First-principles data

- cubic diamond (carbon), Be–vacancy defect pair (Be_C–V_C): DFT-HSE06 net spin moment at charge +1 1 μB, net spin moment at charge 0 0 μB, net spin moment at charge -1 1 μB, net spin moment at charge -2 2 μB
- rutile tin dioxide [P4_2/mnm], Zn–vacancy defect pair (Zn_Sn–V_O): DFT-HSE06 net spin moment at charge 0 0 μB
- baddeleyite (zirconia), O self-interstitial (O_i): DFT-HSE06 net spin moment at charge +2 0 μB, net spin moment at charge 0 0 μB, net spin moment at charge -2 0 μB
- 2H-aluminum nitride, C–vacancy defect pair (C_N–V_Al): DFT-HSE06 (remark: C_N–v_Al(+3) can rearrange into a lower defect; C_N–v_Al(+3) may not be converged; C_N–v_Al can rearrange into a lower defect) net spin moment at charge +3 1 μB
- IGZO [P2/m], W–vacancy defect pair (W_In–V_Ga), alloy in an ordered configuration: DFT-HSE06 (remark: W_In–v_Ga can rearrange into a lower defect) net spin moment at charge +2 2 μB, net spin moment at charge +1 1 μB, net spin moment at charge -1 1 μB
- monoclinic hafnium oxide, Ba–S defect pair (Ba_Hf–S_O): DFT-HSE06 net spin moment at charge +2 0 μB, net spin moment at charge 0 0 μB, net spin moment at charge -2 0 μB
- ordered Hf0.5Zr0.5O2 [Pc], Al–Si defect pair (Al_Zr–Si_Hf), alloy in an ordered configuration: DFT-HSE06 (remark: some electrons of Al_Zr–Si_Hf(-3) may be the host's own) net spin moment at charge -3 0 μB
- hexagonal boron nitride, Mg–vacancy defect pair (Mg_B–V_B): DFT-HSE06 (remark: Mg_B–v_B(-4) may not be converged; Mg_B–v_B can rearrange into a lower defect) net spin moment at charge -4 0 μB
- anatase titanium dioxide [I4_1/amd], Al–Nb defect pair (Al_Ti–Nb_Ti): DFT-HSE06 (remark: the host may rearrange around Al_Ti–Nb_Ti(+2); another spin is within 0.1 eV) net spin moment at charge +2 2 μB
- zinc-blende GaAs [F-43m], B on Ga's site next to Mg on Ga's site: DFT-HSE06 net spin moment at charge -1 0 μB
- disilicon dinitride oxide [Cmc2_1], B–P defect pair (B_Si–P_Si): DFT-HSE06 net spin moment at charge +1 1 μB, net spin moment at charge 0 0 μB, net spin moment at charge -2 0 μB